Calculated properties

r²SCAN with HSE06 band edges predicts that sulfur substituting for oxygen (S_O) in C2LiO2 (C2/m) (Wyck. 4h, x/a = 0, y/b = 0.26, z/c = 0.5, allowed chemical potentials that minimize the defect's E_f) has a formation energy with Fermi level at valence band top (charge 0) of 0.84 eV and a formation energy with Fermi level at valence band top (charge -1) of 4.66 eV.